DFT results

Task: estimate the r2SCAN result for Y3CP in Cmcm.
Answer: bulk modulus 91 GPa

Q: What does r2SCAN give for SrCaCu in C2/m?
A: The quadrupole coupling size (Ca) is 0.655 MHz, the highest NQR line (Ca) is 0.139 MHz, the field gradient Vzz (Cu) is -2.92 ×10²¹ V/m², the field gradient's asymmetry (Cu) is 0.72, the quadrupole coupling size (Cu) is 15.5 MHz and the highest NQR line (Cu) is 8.42 MHz.

Q: What does r2SCAN give for TiNi2Al in Fm-3m?
A: The volume is 12.5 Å³ per atom.

Task: estimate the LDA result for Fe2AuPdNi4 in P4/mmm.
Answer: net moment 1.07 μB per atom

Task: estimate the r2SCAN+rVV10 result for Sr4Te3Se in P2/c.
Answer: field gradient Vzz (Se) -0.87 ×10²¹ V/m² and field gradient's asymmetry (Se) 0.65

Task: estimate the r2SCAN result for La2PtGe2 in C2/m.
Answer: elastic constant (C46) -10.2 GPa

Task: estimate the r2SCAN+rVV10 result for the SnSe2(0001)/ZrSiO4(100) interface.
Answer: work of separation 0.30 J/m², shortest distance across 3.08 Å and interface dipole 0.03 eV

Task: estimate the LDA result for MgSc2SiO6 in R3.
Answer: calculated smallest direct gap 4.617 eV

Q: What does r2SCAN give for MnCo5Ga4 in P4/mmm?
A: The magnetisation is 0.48 T and the spin polarisation at Fermi level is 11 %.

Task: estimate the r2SCAN result for Mn3Si2Te6 in P-31c (remark: not the ground state).
Answer: energy of formation -0.36 eV per atom

Task: estimate the r2SCAN+rVV10 result for the Ag(111)/ThS2(001) interface, lattice match 2.
Answer: shortest distance across 2.58 Å and interface dipole 0.649 eV

Task: estimate the HSE06 result for LaAuI in P-3m1.
Answer: calculated band gap 0.00 eV